We ran DFT-r2SCAN on calcium carbonate-IIIb and found that its strongest infrared line is 1386 cm-1, its strongest infrared line's intensity is 825 km/mol, its total infrared intensity is 3787 km/mol and its highest polar longitudinal frequency is 1632 cm-1.
We ran r²SCAN+U and HSE06 on LuV2O6 (space group P-1) and found that its strongest infrared line is 782 cm-1, its strongest infrared line's intensity is 1588 km/mol, its total infrared intensity is 11609 km/mol and its highest polar longitudinal frequency is 947 cm-1.